{"compound": "CaPd3Cu8", "space_group": "P3m1", "method": "r²SCAN", "Re εr at 633 nm wavelength": -7.0, "imaginary part of the dielectric function at 633 nm": 22}
{"compound": "orthorhombic Pd3Cu2Sn", "space_group": "Cmmm", "method": "r²SCAN", "Re εr at 633 nm wavelength": -7.4, "imaginary part of the dielectric function at 633 nm": 15}